* Mg4Pd2In3 in C2/m: r2SCAN maximum ρλ over the transport axes 23.8 ×10⁻¹⁶ Ω m²
* Sr2PtGe2 in C2/m: r2SCAN maximum ρλ over the transport axes 146 ×10⁻¹⁶ Ω m²
* Ba8CuN2 in C2/m: r2SCAN+rVV10 maximum ρλ over the transport axes 94.8 ×10⁻¹⁶ Ω m², spin polarization P of the electric current 28 %
* ZrNbMo14 in Cmmm: r2SCAN maximum ρλ over the transport axes 9.56 ×10⁻¹⁶ Ω m²
* ScHf3 in Pmmn: r2SCAN maximum ρλ over the transport axes 20.5 ×10⁻¹⁶ Ω m²
* Sr2SnAs2 in P4/mbm: r2SCAN+rVV10 maximum ρλ over the transport axes 26.8 ×10⁻¹⁶ Ω m²
* La4BiSb2As in P2/m: r2SCAN+rVV10 maximum ρλ over the transport axes 321 ×10⁻¹⁶ Ω m²
* Y8CuTe4Se3 in R-3m: r2SCAN+rVV10 maximum ρλ over the transport axes 35.6 ×10⁻¹⁶ Ω m²
* Nb3W2B6 in Cmmm: r2SCAN maximum ρλ over the transport axes 14.9 ×10⁻¹⁶ Ω m²
* RhIr2Zn8 in Immm: r2SCAN maximum ρλ over the transport axes 37.7 ×10⁻¹⁶ Ω m²
* Pd4AgS in C2/c: r2SCAN maximum ρλ over the transport axes 17.1 ×10⁻¹⁶ Ω m²
* TmAgPb in P-62m: r2SCAN maximum ρλ over the transport axes 128 ×10⁻¹⁶ Ω m²
* Ag3Au2Zn in Cmmm: r2SCAN maximum ρλ over the transport axes 10.1 ×10⁻¹⁶ Ω m²
* Zr2V3Mn in R-3m: r2SCAN maximum ρλ over the transport axes 17.8 ×10⁻¹⁶ Ω m², spin polarization P of the electric current -5 %
* Ba5Ga5Si in P-6m2: r2SCAN maximum ρλ over the transport axes 40.6 ×10⁻¹⁶ Ω m²
* Ti2NiRhSb2 in R3m: r2SCAN maximum ρλ over the transport axes 190 ×10⁻¹⁶ Ω m²
* Ti3Ni4Ge2Si2 in Immm: r2SCAN maximum ρλ over the transport axes 217 ×10⁻¹⁶ Ω m²
* Nb4FeP in P4/mcc: r2SCAN maximum ρλ over the transport axes 22.9 ×10⁻¹⁶ Ω m², spin polarization P of the electric current 8 %
* Co2Ni3Cu in P4/mmm: r2SCAN maximum ρλ over the transport axes 8.78 ×10⁻¹⁶ Ω m², spin polarization P of the electric current 50 %
* AgTe2Se3 in I4/mmm: r2SCAN+rVV10 maximum ρλ over the transport axes 38.6 ×10⁻¹⁶ Ω m²
* NiPtSi2 in P21/m: r2SCAN maximum ρλ over the transport axes 16.9 ×10⁻¹⁶ Ω m²
* hexagonal MnNiGe in P63/mmc: r2SCAN maximum ρλ over the transport axes 26.3 ×10⁻¹⁶ Ω m²
* Y8PtGa2 in C2/m: r2SCAN maximum ρλ over the transport axes 47.5 ×10⁻¹⁶ Ω m²
* BaCaN in P3m1: r2SCAN+rVV10 maximum ρλ over the transport axes 225 ×10⁻¹⁶ Ω m²